DFT results

We ran r2SCAN on ZnPt₂MgBa (space group I4̄m2) and found that its elastic constant (C11) is 110 GPa, its elastic constant (C12) is 50.2 GPa, its elastic constant (C13) is 69.9 GPa, its elastic constant (C33) is 119 GPa, its elastic constant (C44) is 33.8 GPa and its elastic constant (C66) is 29.2 GPa. We ran r2SCAN on ThCr2Si2-type Co₂SmP₂ and found that its mean Bader charge (Sm) is 1.58 e, its mean Bader charge (Co) is 0.03 e and its mean Bader charge (P) is -0.82 e. We ran r2SCAN+rVV10 on PaLa₃K₃S₈ (space group R3̄m) and found that its field gradient Vzz (K) is -1.24 ×10²¹ V/m², its field gradient's asymmetry (K) is 0.06, its quadrupole coupling size (K) is 1.80 MHz, its highest NQR line (K) is 0.903 MHz, its field gradient Vzz (La) is 7.81 ×10²¹ V/m² and its field gradient's asymmetry (La) is 0.25. When mobile electrons in K₃SiF₇ (space group P4/mbm) is calculated with r2SCAN+SOC, the Seebeck coefficient at 300 K (doping 1e+18 per cm³) is -417 μV/K, the Seebeck coefficient at 300 K (doping 1e+19 per cm³) is -224 μV/K and the Seebeck coefficient at 300 K (doping 1e+20 per cm³) is -73 μV/K. We ran r2SCAN+rVV10 on Na₅CsSb₂ (space group Immm) and found that its formation energy is -0.52 eV/atom. When GeSb3 (space group R-3m) is calculated with SOGGA (remark: doubtful: it relaxed to a cell whose proportions differ from the given one's by over 8%), the volume is 26.0 Å³/atom. We ran r2SCAN+rVV10 with HSE06 band edges on Fm-3m KCl(100) on Fm-3m SnF3(100) and found that its valence offset (film less substrate) is -0.0333 eV and its conduction offset (film less substrate) is 2.59 eV. We ran HSE06 on Siᵢ in barium tetragermanate-type BaSi₄O₉ (space group P321) (remark: further charges may be stable) and found that its transition level above valence band (-1/-2) is 5.32 eV and its transition level below conduction band (-1/-2) is 1.13 eV. We ran r2SCAN on NiCoFeTa (space group Pmmm) (remark: metallic, and in good metals electrons carry most of the heat) and found that its bulk over shear modulus is 1.97, its longitudinal sound speed is 5.60 km/s, its transverse sound speed is 3.08 km/s, its mean sound speed is 3.44 km/s, its Debye temperature is 445 K and its minimum lattice thermal conductivity is 1.2 W/(m K). We ran HSE06 on the O 1s core level of YLaO₃ (space group Ibca) and found that its binding energy from the valence band top is 525.94 eV. We ran r2SCAN on CuPd₃ (space group Imm2) and found that its magnetisation is 0.14 T and its spin polarisation at Fermi level is -41 %. We ran HSE06 on Ta₂Ba₃O₈ (space group R3̄m) and found that its formation energy is -3.06 eV/atom. When TiPt3Al (space group C2/c) is calculated with r2SCAN, the elastic constant (C44) is 55.4 GPa, the elastic constant (C55) is 79.4 GPa, the elastic constant (C66) is 69.9 GPa, the elastic constant (C15) is 20.7 GPa, the elastic constant (C25) is -41.1 GPa and the elastic constant (C35) is 8.9 GPa. We ran HSE06 on the Sb₂Te₃ (011̄3) surface (space group P3̄m1) (outermost layer Te, subsurface Sb, from the bulk band edges) and found that its surface electron affinity is 4.13 eV. When AlF₃(0001) with a Ho₂O₂Se(0001) overlayer, fit 2 is calculated with r2SCAN+rVV10, the work of separation is 0.654 J/m², the shortest distance across is 1.78 Å and the interface dipole is -1.47 eV. When Mn substituting for Fe in UFe2Si2 (space group I4/mmm) (1 in 10) is calculated with LDA, the density of states within about 0.4 eV of the Fermi level is 1.316 states/eV per atom, the spin polarisation near the Fermi level is 13.43 %, the net spin moment of the cell is 1.822 μB and the largest spin moment on one atom is 0.487 μB. When Cu4ZrSe4 (space group I-42m) is calculated with r2SCAN, the bulk modulus is 67 GPa. We ran PBEsol on the Rh₂Zr₂GeTe (112) surface (space group P4̄m2) and found that its work function is 3.87 eV. We ran r2SCAN on Zn₂OF₂ (space group Ibam) and found that its volume is 11.8 Å³/atom. We ran r2SCAN+rVV10 on GaGeBr₃ (space group Cmcm) and found that its energy above hull is 199 meV/atom, its cohesive energy is 2.84 eV/atom and its density is 4.55 g/cm³. When Al₄CuAg (space group P3m1) is calculated with EAM (force field), the bulk modulus is 95 GPa. We ran r2SCAN+rVV10 on RhKH₂Cl₈ (space group P1̄) and found that its electron density of states mass is 4.3 m_e, its effective density of conduction states at 300 K is 2.2e+20 per cm³, its distance to the next conduction band of its spin is 0.04 eV, its hole mass is 9.9 m_e, its hole density of states mass is 10 m_e and its effective density of valence states at 300 K is 8.3e+20 per cm³. We ran r2SCAN on Mg₃La₂N₄ (space group P2₁/m) and found that its formation energy is -1.09 eV/atom. We ran r2SCAN+rVV10 on K₃PS₄ (space group Pnma) and found that its rms displacement along one axis at 298 K (K) is 0.167 Å, its rms displacement along one axis at 298 K (P) is 0.115 Å and its rms displacement along one axis at 298 K (S) is 0.142 Å.